First-principles data

Crystal, Symmetry, Method, Result
clinopyroxene CaNiGe2O6, -, r2SCAN+U, elastic constant (C46) 6.1 GPa
BaRh2Zn3, Cmcm, r²SCAN, elastic constant (C11) 106 GPa; elastic constant (C12) 68.6 GPa; elastic constant (C13) 49.3 GPa; elastic constant (C22) 125 GPa; elastic constant (C23) 87.2 GPa; elastic constant (C33) 140 GPa
Tb2Co(SO4)2(TeO3)2, "P-1, No. 2", r2SCAN+U, elastic constant (C11) 108 GPa; elastic constant (C12) 24.6 GPa; elastic constant (C13) 40.5 GPa; elastic constant (C22) 107 GPa; elastic constant (C23) 37.6 GPa; elastic constant (C33) 80.7 GPa
Ca2Pd12P7, "P-3, No. 147", r²SCAN, elastic constant (C11) 216 GPa; elastic constant (C12) 143 GPa; elastic constant (C13) 105 GPa; elastic constant (C33) 167 GPa; elastic constant (C44) 27.2 GPa; elastic constant (C14) -2.3 GPa
La3FeAlS7, "P63, No. 173", r2SCAN and HSE06, elastic constant (C11) 100 GPa; elastic constant (C12) 47.6 GPa; elastic constant (C13) 48.4 GPa; elastic constant (C33) 65.7 GPa; elastic constant (C44) 32.8 GPa
Sr6MnIn(BO3)6, P-1, r2SCAN+U, elastic constant (C44) 59.1 GPa; elastic constant (C55) 45.9 GPa; elastic constant (C66) 56.8 GPa; elastic constant (C14) 8.1 GPa; elastic constant (C15) 3.1 GPa; elastic constant (C16) 15.6 GPa
CaSc2Zr3N6, "C2/m, No. 12", r²SCAN, elastic constant (C11) 426 GPa; elastic constant (C12) 102 GPa; elastic constant (C13) 107 GPa; elastic constant (C22) 438 GPa; elastic constant (C23) 114 GPa; elastic constant (C33) 418 GPa
MgCd4S5, "I-4, No. 82", r2SCAN+rVV10 and r2SCAN, elastic constant (C11) 80.5 GPa; elastic constant (C12) 50.6 GPa; elastic constant (C13) 56.7 GPa; elastic constant (C33) 74.6 GPa; elastic constant (C44) 25.6 GPa; elastic constant (C66) 19.6 GPa
K-phase YSiO2N, C2/c, r²SCAN, elastic constant (C11) 178 GPa; elastic constant (C12) 52.5 GPa; elastic constant (C13) 116 GPa; elastic constant (C22) 186 GPa; elastic constant (C23) 120 GPa; elastic constant (C33) 279 GPa
Li3RuO4, P2/c, r²SCAN, elastic constant (C44) 68.2 GPa; elastic constant (C55) 59.5 GPa; elastic constant (C66) 61.3 GPa; elastic constant (C15) 22.5 GPa; elastic constant (C25) -17.3 GPa; elastic constant (C35) -2.3 GPa
double perovskite Sr2LaBiO6, -, r²SCAN, elastic constant (C46) 6.0 GPa
RuRhGaSn, "F-43m, No. 216", r²SCAN, elastic constant (C11) 307 GPa; elastic constant (C12) 142 GPa; elastic constant (C44) 49.6 GPa
Y2MgVO6, P21/c, r2SCAN+U, elastic constant (C11) 305 GPa; elastic constant (C12) 134 GPa; elastic constant (C13) 104 GPa; elastic constant (C22) 310 GPa; elastic constant (C23) 124 GPa; elastic constant (C33) 288 GPa
Y4FeAu, "C2/c, No. 15", r²SCAN, elastic constant (C11) 91.9 GPa; elastic constant (C12) 19.0 GPa; elastic constant (C13) 26.2 GPa; elastic constant (C22) 79.7 GPa; elastic constant (C23) 36.9 GPa; elastic constant (C33) 111 GPa
Rh2ZnB2, "I4/mmm, No. 139", r²SCAN, elastic constant (C11) 336 GPa; elastic constant (C12) 143 GPa; elastic constant (C13) 162 GPa; elastic constant (C33) 320 GPa; elastic constant (C44) 130 GPa; elastic constant (C66) 89.2 GPa
LiZnPS4, "I-4, No. 82", r²SCAN, elastic constant (C11) 53.0 GPa; elastic constant (C12) 16.1 GPa; elastic constant (C13) 29.7 GPa; elastic constant (C33) 48.1 GPa; elastic constant (C44) 25.2 GPa; elastic constant (C66) 16.6 GPa
FeCoP6, "C2/m, No. 12", r²SCAN, elastic constant (C46) 0.4 GPa
Ba2FeTaO6, "Fm-3m, No. 225", r2SCAN+U, elastic constant (C11) 266 GPa; elastic constant (C12) 118 GPa; elastic constant (C44) 112 GPa
Sc2MnSi2, "C2/m, No. 12", r²SCAN, elastic constant (C44) 82.9 GPa; elastic constant (C55) 74.7 GPa; elastic constant (C66) 92.5 GPa; elastic constant (C15) -4.6 GPa; elastic constant (C25) -3.1 GPa; elastic constant (C35) 7.1 GPa
Ba4CaMg, "P4/mmm, No. 123", r²SCAN, elastic constant (C11) 19.8 GPa; elastic constant (C12) 4.3 GPa; elastic constant (C13) 9.1 GPa; elastic constant (C33) 13.7 GPa; elastic constant (C44) 10.8 GPa; elastic constant (C66) 6.3 GPa
Mg4Ir2Au, I4/mmm, r²SCAN, elastic constant (C11) 128 GPa; elastic constant (C12) 109 GPa; elastic constant (C13) 74.8 GPa; elastic constant (C33) 195 GPa; elastic constant (C44) 64.1 GPa; elastic constant (C66) 72.0 GPa
Ca2MgAl, "Fm-3m, No. 225", r²SCAN, elastic constant (C11) 46.7 GPa; elastic constant (C12) 27.4 GPa; elastic constant (C44) 41.0 GPa
La4Ag2InAl, "R-3m, No. 166", r²SCAN, elastic constant (C11) 76.8 GPa; elastic constant (C12) 40.8 GPa; elastic constant (C13) 33.1 GPa; elastic constant (C33) 84.0 GPa; elastic constant (C44) 14.0 GPa; elastic constant (C14) -5.8 GPa
GeSbTe3, "P21/m, No. 11", r2SCAN+rVV10, elastic constant (C44) 7.7 GPa; elastic constant (C55) 8.8 GPa; elastic constant (C66) 13.4 GPa; elastic constant (C15) -1.6 GPa; elastic constant (C25) 1.1 GPa; elastic constant (C35) 0.1 GPa